{"compound": "fluorite hafnium oxide", "method": "PBEsol+U", "conventional cell volume [Å³]": 126.5, "number of atoms in the cell": 12, "volume per atom [Å³]": 10.54}